Calculated properties

GaAlNi4TiSc (Imm2) | r²SCAN | conventional cell volume (32 atoms): 437.8 Å³
Pb2GaOsO6 (C2/m) | r²SCAN | unit cell volume (20 atoms): 244.6 Å³